Computed values

| Crystal | Space group | Method | Remark | Net moment per formula unit [μB] |
|---|---|---|---|---|
| GaFeO3 | Pm-3m | PBE+U | another spin order may be lower | 3.88 |
| chalcopyrite MgSnAs₂ | - | r2SCAN+rVV10 | - | 0.00 |